First-principles data

* NaScCl4 (Pbcn): r²SCAN+rVV10 heat of formation -2.39 eV per atom
* Fr2MnF4 (I4/mmm): r²SCAN+U heat of formation -2.94 eV per atom
* KGdSSe (R3m, rhombohedral): r2SCAN heat of formation -2.08 eV per atom
* Ba4Ag4Ge2Te9 (Pbam, orthorhombic): r2SCAN heat of formation -0.99 eV per atom
* Lu2Sc4Bi3Te3 (C2/m): HSE06 heat of formation -1.08 eV per atom
* Ba2La4CuPtO10 (Cmmm): r²SCAN+U heat of formation -2.97 eV per atom
* IrCu5 (R32, rhombohedral): r²SCAN+SOC heat of formation 0.07 eV per atom
* Cs2AgBr3 (Pnma, orthorhombic): r²SCAN+rVV10 heat of formation -1.52 eV per atom